Computed values

We ran r²SCAN on Pd2ScO4 (I41/a, No. 88) and found that its interband imaginary permittivity ε″ at 3 eV is 6.9 and its interband imaginary permittivity ε″ at 5 eV is 4.5.

When Ba3WO6 (R-3) is calculated with r2SCAN shifted to the HSE06 gap, the direct optical absorption onset E_onset at 1 μm⁻¹ is 4.69 eV, the theoretical excess of the optical onset over the energy gap is 0.23 eV, the direct optical absorption onset E_onset at 10 μm⁻¹ is 5.02 eV, the optical absorption coefficient for vertical transitions at a wavelength of 589 nm is 0.00 per μm and the maximum theoretical PV efficiency for a 0.5-micrometer-thick absorber (direct absorption only) is 0.0 %.